compound  symmetry  functional  result
YRh2Si  P63/mmc  r²SCAN  ⟨q_Bader⟩(Y) 1.69 e; ⟨q_Bader⟩(Rh) -1.09 e; ⟨q_Bader⟩(Si) 0.49 e
GdCuSi  P63/mmc  r²SCAN  ⟨q_Bader⟩(Gd) 1.61 e; ⟨q_Bader⟩(Cu) -0.62 e; ⟨q_Bader⟩(Si) -0.99 e
Rb2Hg2SnBr8  C2/m  r2SCAN+rVV10  ⟨q_Bader⟩(Rb) 0.86 e; ⟨q_Bader⟩(Hg) 0.70 e; ⟨q_Bader⟩(Sn) 1.16 e; ⟨q_Bader⟩(Br) -0.53 e
C6H4CuN5  P-1  r2SCAN+rVV10  ⟨q_Bader⟩(Cu) 0.79 e; ⟨q_Bader⟩(C) 0.35 e; ⟨q_Bader⟩(N) -0.65 e; ⟨q_Bader⟩(H) 0.08 e
Pt7AuBi2Sb2  I4/mmm  r²SCAN  ⟨q_Bader⟩(Pt) -0.44 e; ⟨q_Bader⟩(Au) 0.05 e; ⟨q_Bader⟩(Bi) 0.68 e; ⟨q_Bader⟩(Sb) 0.83 e
Ti10AlSb5  I422  r²SCAN  ⟨q_Bader⟩(Ti) 0.94 e; ⟨q_Bader⟩(Al) -0.52 e; ⟨q_Bader⟩(Sb) -1.78 e
CoU2O6  P321  r2SCAN+U  ⟨q_Bader⟩(Co) 1.43 e; ⟨q_Bader⟩(U) 2.89 e; ⟨q_Bader⟩(O) -1.20 e
BaIr2P2  P3221  r²SCAN  ⟨q_Bader⟩(Ba) 1.31 e; ⟨q_Bader⟩(Ir) -0.43 e; ⟨q_Bader⟩(P) -0.22 e
ScRhAu2  P4/mmm  r²SCAN  ⟨q_Bader⟩(Sc) 1.69 e; ⟨q_Bader⟩(Rh) -0.47 e; ⟨q_Bader⟩(Au) -0.61 e
CmO(OH)  P21/m  r²SCAN  average Bader charge of Cm 2.12 e; ⟨q_Bader⟩(O) -1.33 e; ⟨q_Bader⟩(H) 0.55 e
Tl2MgMnBr6  P21/c  r2SCAN+U+rVV10  ⟨q_Bader⟩(Tl) 0.72 e; ⟨q_Bader⟩(Mg) 1.72 e; ⟨q_Bader⟩(Mn) 1.38 e; ⟨q_Bader⟩(Br) -0.75 e
ZnNi5Se8  F-43m  r²SCAN  ⟨q_Bader⟩(Zn) 0.76 e; ⟨q_Bader⟩(Ni) 0.56 e; ⟨q_Bader⟩(Se) -0.45 e
C20H18N2O2S2  P-1  r2SCAN+rVV10  ⟨q_Bader⟩(C) 0.15 e; ⟨q_Bader⟩(H) 0.11 e; ⟨q_Bader⟩(O) -1.19 e; ⟨q_Bader⟩(N) -1.34 e; ⟨q_Bader⟩(S) 0.10 e
MnTe  Pnma  r2SCAN+rVV10  ⟨q_Bader⟩(Mn) 0.93 e; ⟨q_Bader⟩(Te) -0.93 e
P4S5  P21  r2SCAN+rVV10  ⟨q_Bader⟩(P) 0.82 e; ⟨q_Bader⟩(S) -0.66 e
Au4GaSn  C2/m  r²SCAN  ⟨q_Bader⟩(Au) -0.39 e; ⟨q_Bader⟩(Ga) 0.74 e; ⟨q_Bader⟩(Sn) 0.83 e